With DFT-r2SCAN, we obtain for MgGa$_2$TiO$_6$ (No. 146) a largest thickness-shear coupling k² of 5.6 %, a largest effective transverse piezoelectric coefficient of a clamped film of 1.43 C m⁻² and a max. energy harvesting FoM of 13.7 GPa.
With r2SCAN+rVV10 and r2SCAN, we obtain for tetragonal Ag$_2$HgI$_4$ a largest thickness-shear coupling k² of 15.6 %, a largest effective transverse piezoelectric coefficient of a clamped film of 0.38 C m⁻² and a max. energy harvesting FoM of 1.7 GPa.
Calculations on TiVO$_4$ (No. 8) with r2SCAN+U and HSE06 yield a largest thickness-shear coupling k² of 4.8 %, a largest effective transverse piezoelectric coefficient of a clamped film of 0.89 C m⁻² and a max. energy harvesting FoM of 3.5 GPa.
Calculations on CuAu-ordered CuAlSe$_2$ with r2SCAN+rVV10 and r2SCAN yield a largest thickness-shear coupling k² of 0.1 %, a largest effective transverse piezoelectric coefficient of a clamped film of 0.03 C m⁻² and a max. energy harvesting FoM of 0.02 GPa.
With DFT-r2SCAN, we obtain for ScTaCo$_2$Sb$_2$ (No. 31) a largest thickness-shear coupling k² of 1.6 %, a largest effective transverse piezoelectric coefficient of a clamped film of 0.58 C m⁻² and a max. energy harvesting FoM of 1.5 GPa.
Calculations on Na$_5$Tm$_4$Si$_4$O$_{16}$F (No. 82) with DFT-r2SCAN yield a largest thickness-shear coupling k² of 0.6 %, a largest effective transverse piezoelectric coefficient of a clamped film of 0.37 C m⁻² and a max. energy harvesting FoM of 1.2 GPa.
With r2SCAN+rVV10 and r2SCAN, we obtain for Mo2TeSe3 (P-6m2) a largest thickness-shear coupling k² of 0.0 %, a largest effective transverse piezoelectric coefficient of a clamped film of 0.06 C m⁻² and a max. energy harvesting FoM of 0.02 GPa.
Calculations on chalcopyrite NaPN$_2$ (No. 122) with DFT-r2SCAN yield a largest thickness-shear coupling k² of 10.7 %, a largest effective transverse piezoelectric coefficient of a clamped film of 1.61 C m⁻² and a max. energy harvesting FoM of 23.8 GPa.
With DFT-r2SCAN, we obtain for YHSe (P-6m2) a largest thickness-shear coupling k² of 1.2 %, a largest effective transverse piezoelectric coefficient of a clamped film of 0.38 C m⁻² and a max. energy harvesting FoM of 1.3 GPa.
Calculations on InAl$_3$N$_4$ (No. 8) with DFT-r2SCAN yield a largest thickness-shear coupling k² of 6.4 %, a largest effective transverse piezoelectric coefficient of a clamped film of 0.89 C m⁻² and a max. energy harvesting FoM of 8.9 GPa.
Calculations on MgHgSe$_2$ (No. 33) with r2SCAN+rVV10 and r2SCAN yield a largest thickness-shear coupling k² of 3.7 %, a largest effective transverse piezoelectric coefficient of a clamped film of 0.40 C m⁻² and a max. energy harvesting FoM of 1.5 GPa.
With r2SCAN+rVV10 and r2SCAN, we obtain for Mg$_2$TeSe (No. 122) a largest thickness-shear coupling k² of 2.8 %, a largest effective transverse piezoelectric coefficient of a clamped film of 0.21 C m⁻² and a max. energy harvesting FoM of 0.7 GPa.